| compound | symmetry | functional | result |
|---|---|---|---|
| B1 In1 P2 | P3m1 | DFT-LDA | cell volume V (Z = 1) 69.67 Å³ |
| trirutile lithium hexafluorotitanate | - | r²SCAN+rVV10 | cell volume V (18 atoms) 186.3 Å³; volume per atom 10.35 Å³ |
| Al1 Ga1 Sb2 | Cm | MACE-MPA-0 (machine-learned potential) | unit cell volume 191.7 Å³; number of formula units Z 2 |
| Cd4 S2 Se1 Te1 | P3m1 | Stillinger-Weber (force field) | unit-cell volume 220.9 Å³; number of formula units Z 1 |
| Mg | C2/m | DFT (PBE) | unit-cell volume 136.9 Å³; number of atoms in the cell 6; volume per atom 22.82 Å³ |
| Bi3 Ge3 La1 S3 Se9 | R3c | r2SCAN meta-GGA | unit cell volume (hexagonal axes, 114 atoms) 3388 Å³; volume per atom 29.72 Å³ |
| Cd2SeTe | R-3m | DFT (PBE) | cell volume (hexagonal axes, 12 atoms) 316.9 Å³ |
| Gd1 Sc1 Si2 | Pmmn | DFT (PBE) | unit cell volume 161.9 Å³; number of formula units Z 2 |
| Lu16Cu15MoO48 | P-1 | r²SCAN+U | unit-cell volume (80 atoms) 872.8 Å³ |
| langasite-type SNGS | - | r2SCAN meta-GGA | volume of the conventional unit cell 303.1 Å³; number of atoms in the cell 23 |
| gallium antimonide-I | - | LAK | conventional cell volume (Z = 4) 245.0 Å³; volume per atom 30.63 Å³ |
| Ti2Mo2Se5Te3 | P3m1 | rVV10 | volume of the conventional unit cell 288.7 Å³; number of atoms in the cell 12 |
| Rb4 S1 Se1 | P4/mmm | HSE03+SOC | unit cell volume 249.1 Å³; number of formula units Z 1 |
| La4 O9 S3 Ti3 | P4/nmm | r²SCANh | unit cell volume 601.5 Å³; number of atoms in the cell 38 |
| full-Heusler Ni2MnSn | - | vdW-DF2 | volume of the conventional unit cell (Z = 4) 240.8 Å³ |
| SrBaSi | P42/mmc | DFT-LDA | cell volume (Z = 2) 219.8 Å³ |
| Bi1 Pt2 | Fd-3m | r2SCAN meta-GGA | conventional cell volume 462.0 Å³; number of atoms in the cell 24; volume per atom 19.25 Å³ |
| lanthanum digermanide | P-3m1 | DFT (PBEsol) | unit cell volume (3 atoms) 69.57 Å³ |
| stage-1 LiC6 | - | DFT (PBEsol) | unit cell volume (7 atoms) 58.82 Å³ |
| As2 B1 In1 | P-4m2 | DFT (PBEsol) | unit cell volume 80.31 Å³; number of atoms in the cell 4 |
| Hf4 O1 | Cmce | r2SCAN meta-GGA | unit cell volume 364.8 Å³; number of atoms in the cell 20; volume per atom 18.24 Å³ |
| B3 Re4 Ta2 | Ima2 | r²SCAN+rVV10 | conventional cell volume (36 atoms) 434.2 Å³; volume per atom 12.06 Å³ |
| Cu12 Mn1 Se24 Si6 Sr5 | C2 | r²SCANh | unit cell volume 2248 Å³; number of formula units Z 2 |
| Cs2ThBr5I | I4mm | DFT (PBEsol) | unit cell volume (18 atoms) 719.7 Å³ |
| Al3 Rh1 Sc2 Si2 Y1 | Amm2 | r2SCAN meta-GGA | unit cell volume 319.3 Å³; number of formula units Z 2 |
| indium monoxide | I4/mmm | rSCAN | cell volume V (8 atoms) 145.9 Å³ |
| Ga1 N1 Y3 | Pm-3m | HSE06 hybrid DFT | unit cell volume 105.9 Å³; number of formula units Z 1 |
| Ac2 Br2 Ge1 | R-3m | r²SCAN+rVV10 | cell volume V (hexagonal axes) 550.9 Å³; number of atoms in the cell 15; volume per atom 36.73 Å³ |
| PuSnCl5 | P21/m | r²SCAN+rVV10 | unit-cell volume 382.2 Å³; number of atoms in the cell 14 |
| Ag2 Te4 V1 Zn1 | I-4 | r2SCAN meta-GGA | cell volume V (Z = 2) 483.1 Å³; volume per atom 30.20 Å³ |
| Ni2FeGa | Fm-3m | DFT (PBE) | unit cell volume (16 atoms) 191.2 Å³ |
| Al8 In3 Ru1 Sb12 | P1 | r²SCAN+rVV10 | volume of the conventional unit cell (24 atoms) 722.4 Å³; volume per atom 30.10 Å³ |